DFT results

formula & symmetry & theory & result \\
\hline
Ba2Pd5Sb & I4mm & r2SCAN & free-carrier plasma energy without interband screening 2.45 eV; smallest principal value of unscreened ħω_p 1.37 eV; lowest plasmon energy 9.37 eV; total solar absorptance of an opaque surface 54 %; daylight transmittance of a 10 nm film 32 %; hyperbolic bandwidth 0.00 eV \\
Au5Al2 & C2/c & r2SCAN & free-carrier plasma energy without interband screening 6.06 eV; smallest principal value of unscreened ħω_p 5.79 eV; localised surface plasmon Q factor (−ε_1/ε_2) for 633 nm light 1.1; total solar absorptance of an opaque surface 24 %; daylight transmittance of a 10 nm film 27 %; hyperbolic bandwidth 0.00 eV \\
intermetallic Pd₈Pt₂Bi & C2/m & r2SCAN & free-carrier plasma energy without interband screening 3.26 eV; smallest principal value of unscreened ħω_p 2.85 eV; lowest plasmon energy 21.98 eV; localised surface plasmon Q factor (−ε_1/ε_2) for 633 nm light 0.67; total solar absorptance of an opaque surface 28 %; daylight transmittance of a 10 nm film 22 % \\
intermetallic Ba₂SrPd₄Sn₃ & P4̄m2 & r2SCAN & free-carrier plasma energy without interband screening 2.92 eV; smallest principal value of unscreened ħω_p 1.83 eV; lowest plasmon energy 11.16 eV; localised surface plasmon Q factor (−ε_1/ε_2) for 633 nm light 0.43; total solar absorptance of an opaque surface 47 %; daylight transmittance of a 10 nm film 48 % \\
intermetallic Mg₃Ag₂Ga₉ & Immm & r2SCAN & free-carrier plasma energy without interband screening 5.10 eV; smallest principal value of unscreened ħω_p 4.52 eV; lowest plasmon energy 13.67 eV; localised surface plasmon Q factor (−ε_1/ε_2) for 633 nm light 0.50; total solar absorptance of an opaque surface 27 %; daylight transmittance of a 10 nm film 10 % \\
AuSb₂S₂ & P2₁/m & r2SCAN+rVV10 & free-carrier plasma energy without interband screening 2.53 eV; smallest principal value of unscreened ħω_p 0.68 eV; lowest plasmon energy 0.73 eV; spectral width of the transmission window above the plasmon 0.00 eV; total solar absorptance of an opaque surface 58 %; daylight transmittance of a 10 nm film 37 % \\
Y2Cu3ZnGe4 & P-4m2 & r2SCAN & free-carrier plasma energy without interband screening 4.36 eV; smallest principal value of unscreened ħω_p 2.44 eV; lowest plasmon energy 15.41 eV; total solar absorptance of an opaque surface 43 %; daylight transmittance of a 10 nm film 20 %; hyperbolic bandwidth 0.00 eV \\
intermetallic SrIrPtGa₂ & P4/nmm & r2SCAN & free-carrier plasma energy without interband screening 4.40 eV; smallest principal value of unscreened ħω_p 2.86 eV; lowest plasmon energy 13.32 eV; localised surface plasmon Q factor (−ε_1/ε_2) for 633 nm light 0.23; total solar absorptance of an opaque surface 39 %; daylight transmittance of a 10 nm film 22 % \\
Y₈SiTe₄Se₃ & R3̄m & r2SCAN+rVV10 & free-carrier plasma energy without interband screening 3.17 eV; smallest principal value of unscreened ħω_p 2.43 eV; lowest plasmon energy 16.24 eV; total solar absorptance of an opaque surface 54 %; daylight transmittance of a 10 nm film 55 %; hyperbolic bandwidth 0.55 eV \\
Zr2Pd2Zn & P4/mbm & r2SCAN & free-carrier plasma energy without interband screening 3.72 eV; smallest principal value of unscreened ħω_p 3.24 eV; lowest plasmon energy 13.17 eV; total solar absorptance of an opaque surface 41 %; daylight transmittance of a 10 nm film 21 %; hyperbolic bandwidth 0.00 eV \\
intermetallic Zr₈Cu₃Ag & P4/mmm & r2SCAN & free-carrier plasma energy without interband screening 3.33 eV; smallest principal value of unscreened ħω_p 2.81 eV; lowest plasmon energy 13.68 eV; localised surface plasmon Q factor (−ε_1/ε_2) for 633 nm light 0.02; total solar absorptance of an opaque surface 39 %; daylight transmittance of a 10 nm film 18 % \\
intermetallic Hf₂Ni₂Ga & P4/mbm & r2SCAN & free-carrier plasma energy without interband screening 3.94 eV; smallest principal value of unscreened ħω_p 2.57 eV; lowest plasmon energy 16.81 eV; total solar absorptance of an opaque surface 42 %; daylight transmittance of a 10 nm film 23 %; hyperbolic bandwidth 0.00 eV \\